Computed values

r²SCAN+rVV10 predicts that amorphous Si–N (83 at.% Si and 17 at.% N, ρ = 2.247 g/cm³) (remark: a learned potential made the glass) has a Young's modulus E of 118.438 GPa, a mean coordination number ⟨r⟩ of 3.764, a mean bond length ⟨d⟩ of 2.227 angstrom, a formation energy E_f of -0.033 eV atom⁻¹ and a pressure (−Tr(σ)/3) of -4.454 GPa.
r²SCAN+rVV10 predicts that amorphous Si-H-B (16 at.% H and 9 at.% B, balance Si, ρ = 2.284 g/cm³) (remark: a learned potential made the glass) has a Young's modulus E of 109.737 GPa, a mean coordination number ⟨r⟩ of 4.085, a mean bond length ⟨d⟩ of 2.287 angstrom, a formation energy E_f of 0.254 eV atom⁻¹ and a pressure (−Tr(σ)/3) of 1.613 GPa.